Calculated properties

* cubic double perovskite TaAlSr2O6: HSE06 unit cell volume (Z = 4) 470.8 Å³
* PdRuSrAs2 [I-4m2, tetragonal]: r2SCAN unit cell volume (10 atoms) 203.2 Å³, volume per atom 20.32 Å³